Computed values

r²SCAN predicts that GaBP₂ (space group P4̄m2) has a unit cell volume (Z = 1) of 62.64 Å³. GFN1-xTB (tight binding) gives Co₄GeSi₃ (space group R3) a unit cell volume (hexagonal axes) of 278.4 Å³ and a number of formula units Z of 3. r2SCAN+SOC predicts that PdAgSn₄ (space group P4/mmm) has a cell volume V of 144.1 Å³, a number of atoms in the cell of 6 and a volume per atom of 24.01 Å³. r²SCAN gives Zr₄CN₃ (space group Pm3̄m) a unit cell volume (8 atoms) of 98.41 Å³. GGA-PBEsol predicts that Cd₃MgZn₂Se₅Te (space group Cm) has a cell volume V (Z = 2) of 643.3 Å³. r2SCAN+D4 gives Se₆O₁₁F₂ (space group C2) a unit cell volume (Z = 2) of 551.0 Å³. r2SCAN+U predicts that RuSiO5 (space group P2) has a volume of the unit cell (56 atoms) of 669.8 Å³. GGA-PBE gives ZrW₂TiSi₄ (space group Pmm2) a unit cell volume of 125.9 Å³, a number of atoms in the cell of 8 and a volume per atom of 15.74 Å³. HSE predicts that La₄Tl₃ (space group R3̄) has a unit-cell volume (hexagonal axes) of 1355 Å³, a number of formula units Z of 6 and a volume per atom of 32.25 Å³. DFT-LDA gives KTl₃I₄ (space group Cmmm) a cell volume of 617.8 Å³ and a number of atoms in the cell of 16. r2SCAN+SOC gives Ta3TiVN5 (space group P3m1) a volume of the unit cell (Z = 1) of 101.5 Å³. GGA-PBEsol gives ZrPd₂Cu (space group I4/mmm) a unit cell volume of 121.5 Å³, a number of formula units Z of 2 and a volume per atom of 15.19 Å³. GGA-PBEsol gives NaCl-type cadmium sulfide a volume of the conventional unit cell (8 atoms) of 157.9 Å³ and a volume per atom of 19.74 Å³. r²SCAN predicts that Ti₃SiN₂ (space group P6₃/mmc) has a cell volume V of 135.6 Å³, a number of atoms in the cell of 12 and a volume per atom of 11.30 Å³. HSE predicts that GaAlN₂ (space group R3̄m) has a volume of the conventional unit cell (hexagonal axes) of 105.4 Å³ and a number of formula units Z of 3. r²SCAN predicts that Pu₂Al₃Ge (space group R3̄m) has a unit cell volume (hexagonal axes) of 355.7 Å³ and a number of formula units Z of 3. r2SCAN+rVV10 predicts that Hg₂P₂Se₆ (space group P3̄1c) has a cell volume V (Z = 2) of 503.6 Å³. GGA-PBEsol gives Zr₈C₃N₄ (space group C2/m) a unit-cell volume of 390.9 Å³ and a number of formula units Z of 2. r²SCAN predicts that ThRhH₅ (space group P2₁) has a volume of the conventional unit cell of 133.6 Å³, a number of atoms in the cell of 14 and a volume per atom of 9.540 Å³. r²SCAN predicts that MgHgSn₂P₄ (space group I4̄) has a cell volume (16 atoms) of 403.4 Å³. r2SCAN+rVV10 predicts that Ba₃PdO (space group R3̄) has a volume of the unit cell (hexagonal axes, Z = 6) of 957.9 Å³ and a volume per atom of 31.93 Å³. r²SCAN gives Mo6Ni7 (space group R-3m) a unit-cell volume (hexagonal axes) of 492.1 Å³ and a number of atoms in the cell of 39. LAK predicts that YScH6O6 (space group P-6) has a cell volume V of 115.2 Å³ and a number of formula units Z of 1. r2SCAN+rVV10 gives MgMn4Sn (space group F-43m) a cell volume V of 312.3 Å³, a number of atoms in the cell of 24 and a volume per atom of 13.01 Å³.